Simulation summary

With DFT-r2SCAN, we obtain for SnPt<sub>4</sub>Ca<sub>2</sub>Sb<sub>3</sub> (space group P-4m2) an absorptive part of the interband relative permittivity at 0.5 eV of 48, an absorptive part of the interband relative permittivity at 0.75 eV of 33, an absorptive part of the interband relative permittivity at 1 eV of 23, an absorptive part of the interband relative permittivity at 1.25 eV of 17, an absorptive part of the interband relative permittivity at 1.5 eV of 17 and an absorptive part of the interband relative permittivity at 2 eV of 11.